According to r²SCAN, the (0001) face of Ti3Ir2AlB4 (P63/mmc) has a surface energy per unit area of 2.31 J m-2. According to HSE, the (110) surface of Ca3Pd2Ag (P4/mmm) (5.0 Å film) (remark: doubtful: it includes the strain energy of another functional's geometry) has a surface energy per unit area of 0.61 J m-2. At the AM05 level, the (10-10) face of Ca2Pd4InSn (P-3m1) (3.9 Å film) (remark: doubtful: it includes the strain energy of another functional's geometry) shows a surface energy per unit area of 1.31 J m-2. According to r²SCAN, the (0001) face of Ce2NiRh3 (R-3m) has a surface energy per unit area of 1.58 J m-2.